r2SCAN predicts that VPd6Zn in P4/mmm (remark: metallic, and in good metals electrons carry most of the heat) has a bulk over shear modulus of 2.73, a longitudinal sound speed of 4.96 km/s, a transverse sound speed of 2.46 km/s, a mean sound speed of 2.76 km/s, a Debye temperature of 337 K and a minimum lattice thermal conductivity of 0.93 W/(m K). r2SCAN+rVV10 gives monoclinic TlFeSe2 in C2/m a bulk over shear modulus of 3.08, a longitudinal sound speed of 2.33 km/s, a transverse sound speed of 1.11 km/s, a mean sound speed of 1.25 km/s, a Debye temperature of 126 K and a minimum lattice thermal conductivity of 0.29 W/(m K). r2SCAN+U gives MnHfF6 in R-3 a bulk over shear modulus of 0.48, a longitudinal sound speed of 2.57 km/s, a transverse sound speed of 1.91 km/s, a mean sound speed of 2.06 km/s, a Debye temperature of 242 K and a minimum lattice thermal conductivity of 0.56 W/(m K). r2SCAN gives Ca2MgIr2Sn3 in Cm (remark: metallic, and in good metals electrons carry most of the heat) a bulk over shear modulus of 1.95, a longitudinal sound speed of 4.02 km/s, a transverse sound speed of 2.22 km/s, a mean sound speed of 2.47 km/s, a Debye temperature of 262 K and a minimum lattice thermal conductivity of 0.60 W/(m K). r2SCAN gives cubic ScRuRhGe in F-43m (remark: metallic, and in good metals electrons carry most of the heat) a bulk over shear modulus of 1.98, a longitudinal sound speed of 6.03 km/s, a transverse sound speed of 3.31 km/s, a mean sound speed of 3.69 km/s, a Debye temperature of 450 K and a minimum lattice thermal conductivity of 1.2 W/(m K). r2SCAN predicts that monoclinic La7Rh5 in C2/m (remark: metallic, and in good metals electrons carry most of the heat) has a bulk over shear modulus of 3.47, a longitudinal sound speed of 3.30 km/s, a transverse sound speed of 1.51 km/s, a mean sound speed of 1.70 km/s, a Debye temperature of 167 K and a minimum lattice thermal conductivity of 0.38 W/(m K). r2SCAN gives Ru2TaIn in P4/mmm (remark: metallic, and in good metals electrons carry most of the heat) a bulk over shear modulus of 2.16, a longitudinal sound speed of 5.28 km/s, a transverse sound speed of 2.83 km/s, a mean sound speed of 3.16 km/s, a Debye temperature of 372 K and a minimum lattice thermal conductivity of 0.95 W/(m K). r2SCAN predicts that rhombohedral Mg3Zn8Al in R3m (remark: metallic, and in good metals electrons carry most of the heat) has a bulk over shear modulus of 3.13, a longitudinal sound speed of 4.46 km/s, a transverse sound speed of 2.11 km/s, a mean sound speed of 2.38 km/s, a Debye temperature of 282 K and a minimum lattice thermal conductivity of 0.77 W/(m K). r2SCAN gives 14H-SiC in P3m1 a bulk over shear modulus of 1.12, a longitudinal sound speed of 12.4 km/s, a transverse sound speed of 7.93 km/s, a mean sound speed of 8.72 km/s, a Debye temperature of 1192 K and a minimum lattice thermal conductivity of 3.3 W/(m K). In the lab, SiC (phase not stated) shows a longitudinal speed of sound of 12.099 km/s (ceramic), a transverse speed of sound of 7.74 km/s (ceramic, SiC-B grade, density 3.23 g/cm3) and a Debye temperature of 1200 K (298 K). r2SCAN predicts that orthorhombic YAlTiO5 in Pbam has a bulk over shear modulus of 2.04, a longitudinal sound speed of 8.21 km/s, a transverse sound speed of 4.47 km/s, a mean sound speed of 4.99 km/s, a Debye temperature of 669 K and a minimum lattice thermal conductivity of 1.9 W/(m K). r2SCAN gives orthorhombic NiAuF in Pmn21 (remark: metallic, and in good metals electrons carry most of the heat) a bulk over shear modulus of 2.06, a longitudinal sound speed of 3.24 km/s, a transverse sound speed of 1.76 km/s, a mean sound speed of 1.96 km/s, a Debye temperature of 240 K and a minimum lattice thermal conductivity of 0.63 W/(m K). r2SCAN gives tetragonal V5MoFe2 in I4/mmm (remark: metallic, and in good metals electrons carry most of the heat) a bulk over shear modulus of 1.77, a longitudinal sound speed of 5.99 km/s, a transverse sound speed of 3.40 km/s, a mean sound speed of 3.78 km/s, a Debye temperature of 477 K and a minimum lattice thermal conductivity of 1.3 W/(m K). r2SCAN+rVV10 predicts that rhombohedral La7PBr12 in R-3 has a bulk over shear modulus of 1.89, a longitudinal sound speed of 2.72 km/s, a transverse sound speed of 1.52 km/s, a mean sound speed of 1.69 km/s, a Debye temperature of 155 K and a minimum lattice thermal conductivity of 0.30 W/(m K). r2SCAN predicts that orthorhombic V2NiPd6 in Fmmm (remark: metallic, and in good metals electrons carry most of the heat) has a bulk over shear modulus of 2.47, a longitudinal sound speed of 5.18 km/s, a transverse sound speed of 2.66 km/s, a mean sound speed of 2.98 km/s, a Debye temperature of 367 K and a minimum lattice thermal conductivity of 1.0 W/(m K). r2SCAN predicts that tetragonal KNaLiPS4 in I-4 has a bulk over shear modulus of 1.94, a longitudinal sound speed of 4.83 km/s, a transverse sound speed of 2.67 km/s, a mean sound speed of 2.97 km/s, a Debye temperature of 312 K and a minimum lattice thermal conductivity of 0.70 W/(m K). r2SCAN+rVV10 gives C12H11NO2S in P-1 a bulk over shear modulus of 2.32, a longitudinal sound speed of 3.45 km/s, a transverse sound speed of 1.81 km/s, a mean sound speed of 2.02 km/s, a Debye temperature of 277 K and a minimum lattice thermal conductivity of 0.83 W/(m K). r2SCAN+rVV10 gives rhombohedral Cs2PbNb6Cl18 in R-3 a bulk over shear modulus of 1.93, a longitudinal sound speed of 3.32 km/s, a transverse sound speed of 1.84 km/s, a mean sound speed of 2.05 km/s, a Debye temperature of 209 K and a minimum lattice thermal conductivity of 0.46 W/(m K). r2SCAN gives monoclinic La3Au7Ge4 in C2/m (remark: metallic, and in good metals electrons carry most of the heat) a bulk over shear modulus of 3.50, a longitudinal sound speed of 3.46 km/s, a transverse sound speed of 1.58 km/s, a mean sound speed of 1.78 km/s, a Debye temperature of 192 K and a minimum lattice thermal conductivity of 0.48 W/(m K). r2SCAN predicts that Ti5MoIr6 in Immm (remark: metallic, and in good metals electrons carry most of the heat) has a bulk over shear modulus of 2.21, a longitudinal sound speed of 5.45 km/s, a transverse sound speed of 2.90 km/s, a mean sound speed of 3.24 km/s, a Debye temperature of 392 K and a minimum lattice thermal conductivity of 1.0 W/(m K). r2SCAN predicts that rhombohedral CaPdPt2 in R-3m (remark: metallic, and in good metals electrons carry most of the heat) has a bulk over shear modulus of 2.47, a longitudinal sound speed of 4.36 km/s, a transverse sound speed of 2.23 km/s, a mean sound speed of 2.50 km/s, a Debye temperature of 283 K and a minimum lattice thermal conductivity of 0.71 W/(m K). r2SCAN predicts that PrRh2B2C in I4/mmm (remark: metallic, and in good metals electrons carry most of the heat) has a bulk over shear modulus of 3.04, a longitudinal sound speed of 5.97 km/s, a transverse sound speed of 2.85 km/s, a mean sound speed of 3.21 km/s, a Debye temperature of 408 K and a minimum lattice thermal conductivity of 1.2 W/(m K). r2SCAN gives triclinic Cs2Li2SiO4 in P-1 a bulk over shear modulus of 1.96, a longitudinal sound speed of 4.13 km/s, a transverse sound speed of 2.28 km/s, a mean sound speed of 2.54 km/s, a Debye temperature of 300 K and a minimum lattice thermal conductivity of 0.76 W/(m K). r2SCAN gives Pd(BF4)F in P4/n a bulk over shear modulus of 1.80, a longitudinal sound speed of 4.10 km/s, a transverse sound speed of 2.32 km/s, a mean sound speed of 2.58 km/s, a Debye temperature of 331 K and a minimum lattice thermal conductivity of 0.90 W/(m K). r2SCAN predicts that orthorhombic Ca2Ni2Zn in Immm (remark: metallic, and in good metals electrons carry most of the heat) has a bulk over shear modulus of 2.14, a longitudinal sound speed of 4.77 km/s, a transverse sound speed of 2.56 km/s, a mean sound speed of 2.86 km/s, a Debye temperature of 320 K and a minimum lattice thermal conductivity of 0.78 W/(m K). r2SCAN gives rhombohedral La3Rh2 in R-3 (remark: metallic, and in good metals electrons carry most of the heat) a bulk over shear modulus of 5.00, a longitudinal sound speed of 3.05 km/s, a transverse sound speed of 1.21 km/s, a mean sound speed of 1.37 km/s, a Debye temperature of 137 K and a minimum lattice thermal conductivity of 0.34 W/(m K). r2SCAN predicts that rhombohedral Sc4NiPt2Ag in R-3m (remark: metallic, and in good metals electrons carry most of the heat) has a bulk over shear modulus of 3.06, a longitudinal sound speed of 4.57 km/s, a transverse sound speed of 2.18 km/s, a mean sound speed of 2.45 km/s, a Debye temperature of 280 K and a minimum lattice thermal conductivity of 0.73 W/(m K). r2SCAN predicts that KTb2CuS4 in Cmcm has a bulk over shear modulus of 1.68, a longitudinal sound speed of 4.57 km/s, a transverse sound speed of 2.64 km/s, a mean sound speed of 2.93 km/s, a Debye temperature of 307 K and a minimum lattice thermal conductivity of 0.68 W/(m K). r2SCAN gives spinel CdIn2O4 in Fd-3m a bulk over shear modulus of 3.09, a longitudinal sound speed of 5.52 km/s, a transverse sound speed of 2.62 km/s, a mean sound speed of 2.95 km/s, a Debye temperature of 365 K and a minimum lattice thermal conductivity of 1.0 W/(m K). r2SCAN gives Sr3NiZn3 in C2/m (remark: metallic, and in good metals electrons carry most of the heat) a bulk over shear modulus of 2.60, a longitudinal sound speed of 3.22 km/s, a transverse sound speed of 1.62 km/s, a mean sound speed of 1.82 km/s, a Debye temperature of 181 K and a minimum lattice thermal conductivity of 0.40 W/(m K). r2SCAN predicts that monoclinic La2Cu2O5 in C2/m has a bulk over shear modulus of 2.31, a longitudinal sound speed of 5.58 km/s, a transverse sound speed of 2.92 km/s, a mean sound speed of 3.27 km/s, a Debye temperature of 404 K and a minimum lattice thermal conductivity of 1.1 W/(m K). r2SCAN predicts that monoclinic Y2Pt6Ga in C2/m (remark: metallic, and in good metals electrons carry most of the heat) has a bulk over shear modulus of 3.11, a longitudinal sound speed of 4.09 km/s, a transverse sound speed of 1.94 km/s, a mean sound speed of 2.18 km/s, a Debye temperature of 248 K and a minimum lattice thermal conductivity of 0.64 W/(m K). r2SCAN gives cubic Zr6Ni16Ga7 in Fm-3m (remark: metallic, and in good metals electrons carry most of the heat) a bulk over shear modulus of 2.22, a longitudinal sound speed of 5.78 km/s, a transverse sound speed of 3.07 km/s, a mean sound speed of 3.43 km/s, a Debye temperature of 429 K and a minimum lattice thermal conductivity of 1.2 W/(m K).